Within r2SCAN meta-GGA, a (100) film of WRh2Cu (about 8 Å thick ({110} on the underlying tetragonal axes)) is found to have an average DOS within approximately ±0.2 eV of the Fermi level of 0.981 states/eV per atom.
Mg2Ru2Ga3 [C2/m, #12] was studied in r2SCAN meta-GGA, where its average DOS within approximately ±0.2 eV of the Fermi level equals 0.444 states/eV per atom.